Calculated properties

formula, symmetry, case, functional, remark, result
CaAlB3O7, Cmme, electrons, HSE06+SOC, -, thermoelectric power at 900 K and a carrier density of 1e+18 cm⁻³ -623 μV/K; thermoelectric power at 900 K and a carrier density of 1e+19 cm⁻³ -426 μV/K; thermoelectric power at 900 K and a carrier density of 1e+20 cm⁻³ -236 μV/K; thermoelectric power at 900 K and a carrier density of 1e+21 cm⁻³ -94 μV/K
orthorhombic SrLa3Mg4, Pmmm, -, r2SCAN meta-GGA, -, shortest La–Mg distance 3.42 angstrom; shortest Sr–Mg distance 3.49 angstrom
rhombohedral Lu2OSeF2, R-3m, "+2% biaxial strain in the (11-20) plane, other dimensions held", DFT (PBEsol), -, lowest Γ-point phonon frequency excluding acoustic modes (imaginary reported as negative) 46.97 1/cm; one-third of the trace of the high-frequency dielectric tensor 5.086; isotropically averaged refractive index n(λ → ∞) 2.255
tetragonal Sr2FeO3Cl, P4/nmm, at 300 K, r2SCAN+U, -, a-axis lattice thermal conductivity 5.2 W/(m K); b-direction phonon thermal conductivity k_ph 5.2 W/(m K); c-axis phonon thermal conductivity k_ph 1.4 W/(m K)
rhombohedral Ge3Sn3C4, R3m, -, r2SCAN meta-GGA, -, ΔE_f 0.94 eV per atom
rhombohedral Ba2MgC6O6N6, R-3, "F at the O position (F_O), in equilibrium with the phases into which the crystal would decompose", r2SCAN with HSE06 band edges, further charges may be stable, "E_f(q = +1, E_F = E_VBM) -0.51 eV; E_f(q = 0, E_F = E_VBM) 3.38 eV; E_f(q = -1, E_F = E_VBM) 7.23 eV"
orthorhombic NbPd2, Immm, -2% biaxial strain in the (100) plane, DFT (PBEsol), -, lowest Γ-point phonon frequency excluding acoustic modes (imaginary reported as negative) 145.3 1/cm
Hf2Zr3Sb3, P63/mcm, "neutral Zr-on-Hf antisite, 32-atom cell", r2SCAN meta-GGA, -, mean radial shift ⟨Δr⟩ of the defect's first neighbours (negative if inward) 0.007 angstrom; greatest distance moved by any host atom 0.014 angstrom
hexagonal NbCuZn, P-6m2, on the lattice of NbIrZn, DFT (PBEsol), -, intrinsic resistivity at 300 K 43.5 uOhm cm
monoclinic Cr2VS4, C2/m, at 300 K, r2SCAN meta-GGA, -, frequency ω at which the normalized cumulative κ_L of 100 nm grains reaches 50% 103 1/cm; frequency ω at which the normalized cumulative κ_L of 100 nm grains reaches 90% 186 1/cm
tetragonal NaTlGa2Te4, I422, -, HSE06 hybrid DFT, -, calculated min. direct gap 1.73 eV; calculated band gap with SOC 1.37 eV; calculated spin-orbit-corrected direct band-gap energy 1.42 eV
triclinic CuC4NH3I, P-1, "sheet, 1 layer", rev-vdW-DF2, -, ΔE_f -0.05 eV per atom
ReRu gate electrode on a-HfO2, -, -, r2SCAN meta-GGA, a learned potential made the glass; this method failed a lab check: effective work function on HfO₂, EWF 4.348 eV
orthorhombic MgZn3F8, Immm, -, HSE06 hybrid DFT, -, calculated direct band gap 6.907 eV
tetragonal In3Ga2, P4/mbm, -, r2SCAN meta-GGA, -, average volume per atom 23.4 Å^3/atom
hexagonal LuAuAl, P-62m, neutral Al monovacancy (V_Al), DFT (PBEsol), -, total magnetic moment change ΔM upon vacancy formation 0.00 Bohr magnetons
Ag3Br2F, Cmc21, -, r2SCAN meta-GGA, -, average volume per atom 21.6 Å^3/atom
SrNb2O6, C2/m, at 300 K, r2SCAN meta-GGA, -, median group speed of heat-carrying modes in the direction of poorest heat conduction 1.9 km/s; median lifetime of heat-carrying phonons along the direction of lowest thermal conductivity 11 ps
orthorhombic Ag2HgSiS4, Pmn21, "(110)-oriented surface, Hg-terminated, with S beneath, from the bulk band edges", r2SCAN meta-GGA, -, CBM depth below vacuum 4.59 eV
rhombohedral CaMnSi2O6, R-3, -3% uniaxial strain along [11-20], PBEsol+U, -, net spin moment 0.50 Bohr magnetons per atom
downeyite (selenium(IV) oxide), -, holes, r2SCAN+SOC, -, peak τ-scaled power factor σS²/τ at room temperature 11 ×10¹⁰ W/(m K² s); peak τ-scaled power factor σS²/τ at 600 K 25 ×10¹⁰ W/(m K² s)
orthorhombic Al4N2PAs, Amm2, -, MS1, -, optical reflectivity at a wavelength of 589 nm 20.56 %; index of refraction n for 589 nm light 2.633; Im(ñ) at 589 nm 0.242; index of refraction n for 193 nm light 2.670; Im(ñ) at 193 nm 2.209
AuZn15, P-6m2, -, r2SCAN meta-GGA, -, lightness (L*) 90; redness (a*) 0.00; b* -4; chroma C* 4
YPt2Al3, P6/mmm, -, r2SCAN meta-GGA, -, unscreened free-electron (Drude) plasma energy 4.39 eV; lowest unscreened intraband plasma energy over electric-field directions 3.75 eV; energy of the lowest-lying plasmon 16.00 eV; −ε_1/ε_2 at 633 nm 0.56; solar absorptance of an opaque sample 35 %; visible light transmittance of a 10 nm film 34 %
hexagonal CeNiAs, P63/mmc, -, OFR2, -, electronic DOS in a window of about ±0.2 eV centered on the Fermi energy 1.208 states/eV per atom; spin polarization around the Fermi energy 71.53 %; maximum site-projected spin moment 0.774 Bohr magnetons
monoclinic Rb2SrPaTe4, P2/m, -, r2SCAN+rVV10, -, average volume per atom 39.9 Å^3/atom
trigonal calcium arsenide (Ca3As2), P-3m1, -, r2SCAN and r2SCAN+rVV10, -, high-frequency relative permittivity 7.00; phonon contribution to the static permittivity 7.55; refractive index 2.65; optical birefringence 0.093; reflectance R (hν < E_g) 0.204; optical polarizability 22.2 Å³ per formula unit
monoclinic BaSr2Cu3O6, C2/m, -, PBEsol+DMFT, -, calculated E_g 0.00 eV
monoclinic KH2At, P21/m, -, r2SCAN shifted to the HSE06 gap+SOC, -, direct absorption edge (α = 1 μm⁻¹) 3.78 eV; calculated energy difference ΔE (absorption onset minus band gap) 0.02 eV; direct absorption edge (α = 10 μm⁻¹) 4.21 eV; direct absorption coefficient at 589 nm 0.00 per μm; ideal solar cell efficiency for a 0.5 μm thick absorber with direct absorption only 0.3 %
La3Pt2Si2N3, I4/mmm, -, r2SCAN meta-GGA, -, ε′(633 nm) 5.2; imaginary permittivity ε″ at 633 nm 6.1
cubic MgAl2O4 (110)/tetragonal SnO2 (100), -, -, r2SCAN+rVV10, -, work of separation W_sep 1.93 J/m²; shortest nearest-neighbor distance across the interface 1.83 angstrom; interfacial dipole -0.42 eV
orthorhombic SrSnO3, Pnma, at 600 K, r2SCAN meta-GGA, -, cubic force at classical thermal amplitudes (% of harmonic) 22; percentage contribution of four-phonon processes to the scattering of heat-carrying phonons 17; percentage of lattice thermal conductivity from wave-like tunnelling 23